Calculated properties

r2SCAN+U run on MnSr₂AsO₆ (No. 87), 600 K finished: 100 × F_cubic/F_harmonic at classical thermal displacements = 20, percent 4-phonon contribution to τ⁻¹ of heat-carrying phonons = 18, percentage of lattice thermal conductivity from wave-like tunnelling = 25
r2SCAN with HSE06 band edges run on wurtz-kesterite ZnAg₂SiS₄, Zn vacancy (V_Zn), at the allowed chemical potentials that minimize its formation energy (remark: further charges may be stable) finished: charge-state +3 formation energy (E_F at the VB maximum) = 1.98 eV, charge-state +2 formation energy (E_F at the VB maximum) = 1.23 eV, charge-state +1 formation energy (E_F at the VB maximum) = 1.57 eV, charge-state 0 formation energy (E_F at the VB maximum) = 1.71 eV, charge-state -1 formation energy (E_F at the VB maximum) = 2.66 eV, charge-state -2 formation energy (E_F at the VB maximum) = 3.25 eV
r2SCAN+rVV10 run on Ag₂Sb₃Te₃Se₂ (No. 139) finished: formation energy = -0.08 eV per atom
r²SCAN run on CdSiAsP (No. 9) finished: E_hull = 3 meV atom⁻¹, energy of cohesion = 3.24 eV per atom, crystallographic density D_x = 4.54 g/cm^3
r²SCAN run on Am₂CrGa₆ intermetallic (No. 225) finished: DOS at E_F = 0.42 per eV per atom
isotropic Eliashberg theory in PBEsol run on InZr₃N₂ (indium zirconium nitride) (No. 194) finished: superconducting critical temperature T_c from the isotropic Eliashberg equations = 6.2 K
r2SCAN+SOC run on C₄H₃BrClN₃ (No. 14) finished: r2SCAN-calculated gap including spin-orbit effects = 3.33 eV
r2SCAN+rVV10 with HSE06 band edges run on CaAl2Si2-type BaCd2As2 (P-3m1), interstitial H, in the growth that favours it most finished: ΔH_f (E_F = E_VBM + E_g/2) = 1.58 eV
HSE06 run on Cu₂BeSiTeSe₃ (No. 1), P1 chemical order, 67% hetero-pairs finished: calculated energy band gap = 1.89 eV
r²SCAN run on ZnNa₂SiO₄ (No. 7) finished: rms vibrational amplitude of Si in the a direction at 298 K = 0.078 angstrom, r.m.s. amplitude of vibration of silicon parallel to the b axis at 298 K = 0.077 angstrom, rms displacement of Si along c at 298 K = 0.076 angstrom, rms vibrational amplitude of O in the a direction at 298 K = 0.107 angstrom, r.m.s. amplitude of vibration of oxygen parallel to the b axis at 298 K = 0.106 angstrom, rms displacement of O along c at 298 K = 0.099 angstrom
r²SCAN run on UO₂Br₂ (No. 62) finished: 6d-projected electron count per U site in the occupied bands = 1.8, uranium 6d band centre (filled states only, valence band top at zero) = -3.44 eV, 5f-projected electron count per U site in the occupied bands = 2.7, uranium 5f band centre (filled states only, valence band top at zero) = -2.40 eV, 2p-projected electron count per O site in the occupied bands = 4.1, oxygen 2p band centre (filled states only, valence band top at zero) = -3.52 eV
r²SCAN run on PrRhZn intermetallic (No. 62) finished: DOS at E_F = 0.47 per eV per atom
r²SCAN run on Y₂CoSb (yttrium cobalt antimonide) (No. 11) finished: V_zz(Co) = -4.07 ×10²¹ V/m², asymmetry parameter of the electric field gradient at Co = 0.30, size of the Co NMR quadrupolar coupling C_Q = 41.4 MHz, highest Co NQR frequency = 8.78 MHz, V_zz(Sb) = 2.00 ×10²¹ V/m², asymmetry parameter of the electric field gradient at Sb = 0.24
r2SCAN+SOC run on KNbO₃ (potassium niobium oxide) (No. 38), electrons finished: (S²σ/τ)_max at room temperature = 12 ×10¹⁰ W/(m K² s), (S²σ/τ)_max at T = 600 K = 37 ×10¹⁰ W/(m K² s), (S²σ/τ)_max at T = 900 K = 67 ×10¹⁰ W/(m K² s)
r2SCAN+SOC run on ZnZrPd2 (P63/mmc) finished: DOS within ~0.2 eV of E_F = 0.509 states/eV per atom
r2SCAN+rVV10 run on PaHICl (No. 160) finished: net magnetic moment μ = 0.50 Bohr magnetons per atom
r²SCAN run on Ta5NbW4 (P4/mmm) finished: 5d-projected local density of states at the Fermi level per eV per tantalum atom = 0.64, 4d-projected local density of states at the Fermi level per eV per niobium atom = 1.05, 5d-projected local density of states at the Fermi level per eV per tungsten atom = 0.80
r2SCAN with HSE06 band edges run on ordered Sr₀.₇₅Ca₀.₂₅O (No. 65), O vacancy (V_O), Wyckoff 4i, at 0 0.26 0 in direct coordinates (remark: further charges may be stable) finished: zero-phonon energy for electron capture at a centre of charge +2 = 2.49 eV, E_rel (e⁻ capture at q = +2) = 0.81 eV, mean phonon energy ħω for electron capture at q = +2 = 44 meV, lower limit of the Huang-Rhys parameter for electron capture at q = +2 = 18.4, classical electron capture barrier ΔE_b (initial charge +2) = 0.88 eV, emission maximum assuming radiative electron capture by a center of charge +2 = 1.68 eV
r2SCAN+rVV10 run on Sr₂PtNi₃ intermetallic (No. 166) finished: DOS within ~0.2 eV of E_F = 0.810 states/eV per atom
r²SCAN run on Sc₄Cu₂O (scandium copper oxide) (No. 139) finished: relative mass increase Δm/m_0 for the first Mg uptake step = 3.8 %
r2SCAN+rVV10 run on LaPd₂Bi₂ intermetallic (No. 129) finished: average QTAIM atomic volume of La = 24.8 Å³, average QTAIM atomic volume of Pd = 22.1 Å³, average QTAIM atomic volume of Bi = 26.8 Å³
HSE06+SOC run on ScCuSrSeS₂ (No. 63) finished: undoped electrical conductivity over relaxation time at 900 K = 0.00016 ×10¹⁸ per Ω m s
SevenNet-l3i5 (machine-learned potential) run on KPbBi intermetallic (No. 186) finished: formation energy = -0.30 eV per atom
r2SCAN+rVV10 and r2SCAN run on Ca2ZnSb2 (Cmc21) (remark: signs depend on the cell's orientation) finished: e15 component of the piezoelectric stress tensor = -0.03 C m⁻², e24 component of the piezoelectric stress tensor = -0.20 C m⁻², e31 component of the piezoelectric stress tensor = -0.21 C m⁻², e32 component of the piezoelectric stress tensor = -0.65 C m⁻², e33 component of the piezoelectric stress tensor = 1.38 C m⁻²
HSE06 run on Mn₂SiO₆ (No. 60) finished: formation energy = -1.96 eV per atom
r2SCAN+U+rVV10 run on K₃CoCl₅ (potassium cobalt chloride) (No. 140) finished: Co–Cl nearest-neighbor distance = 2.26 angstrom, K–Cl nearest-neighbor distance = 3.06 angstrom
r²SCAN run on LaRh₆Sn₃Si (lanthanum rhodium tin silicide) (No. 187) finished: DOS at E_F = 0.47 per eV per atom
r²SCAN run on BaCu₃Zn₂ intermetallic (No. 63) finished: size of the Zn NMR quadrupolar coupling C_Q = 6.57 MHz, highest Zn NQR frequency = 1.82 MHz
GGA-PBEsol run on LiNbCoAl intermetallic (No. 216) finished: formation energy = -0.34 eV per atom
r²SCAN run on Ti₂GeC MAX phase finished: plasma frequency along the a axis = 5.0 eV, ħω_p,c = 4.0 eV
r2SCAN+rVV10 run on La₄GaBiN (lanthanum gallium bismuth nitride) (No. 63) finished: elastic stiffness C11 = 105 GPa, elastic stiffness C12 = 45.0 GPa, elastic stiffness C13 = 28.4 GPa, elastic stiffness C22 = 86.8 GPa, elastic stiffness C23 = 45.2 GPa, elastic stiffness C33 = 105 GPa
r²SCAN run on Sr₅Cu intermetallic (No. 8) finished: worst-axis resistivity scaling figure of merit ρ_0 × λ = 92.1 ×10⁻¹⁶ Ω m², transport spin polarization = 5 %